{"compound": "K2Li2OI2", "space_group": "I4/mmm, tetragonal", "method": "SevenNet-0 (machine-learned potential)", "unit-cell volume [Å³]": 430.1, "number of formula units Z": 2}